With r2SCAN with HSE06 band edges, we obtain for Ca-site Li in scheelite-type MoCaO$_{4}$ (space group No. 88) a number of unpaired electrons per defect of charge +1 of 0.00, a number of unpaired electrons per defect of charge 0 of 1 and a number of unpaired electrons per defect of charge -1 of 0.00.
Calculations on H at an interstitial site in monoclinic AlCuTeS (space group No. 9) with r2SCAN with HSE06 band edges yield a number of unpaired electrons per defect of charge +1 of 0.00, a number of unpaired electrons per defect of charge 0 of 1 and a number of unpaired electrons per defect of charge -1 of 0.00.
Calculations on an O-site vacancy in hexagonal AlInO$_{3}$ (space group No. 194) (site 4f at 1/3 2/3 0.09) with r2SCAN with HSE06 band edges (remark: further charges may be stable) yield a number of unpaired electrons per defect of charge +2 of 0.00, a number of unpaired electrons per defect of charge +1 of 1 and a number of unpaired electrons per defect of charge 0 of 0.00.
With r2SCAN with HSE06 band edges, we obtain for interstitial Zn in ZnRhF5 (space group C2/c) (remark: further charges may be stable) a number of unpaired electrons per defect of charge +2 of 0.00 and a number of unpaired electrons per defect of charge +1 of 1.
Calculations on Na on Ca's site in CaSeO4 (space group I41/a) with r2SCAN with HSE06 band edges yield a number of unpaired electrons per defect of charge +1 of 0.00, a number of unpaired electrons per defect of charge 0 of 1 and a number of unpaired electrons per defect of charge -1 of 0.00.
Calculations on Al incorporated on the Sn sublattice in AgSnO(AsO4) (space group No. 15) with r2SCAN with HSE06 band edges (remark: further charges may be stable) yield a number of unpaired electrons per defect of charge 0 of 1 and a number of unpaired electrons per defect of charge -1 of 0.00.
Calculations on S-site N in tetragonal Y$_{4}$Si$_{2}$O$_{7}$S$_{3}$ (space group No. 141) (site 16f at 0.35 0 0) with r2SCAN with HSE06 band edges yield a number of unpaired electrons per defect of charge 0 of 1 and a number of unpaired electrons per defect of charge -1 of 0.00.
With r2SCAN with HSE06 band edges, we obtain for Zn-site Co in orthorhombic PdZnSr$_{2}$O$_{5}$ (space group No. 36) (remark: further charges may be stable) a number of unpaired electrons per defect of charge +1 of 4 and a number of unpaired electrons per defect of charge 0 of 3.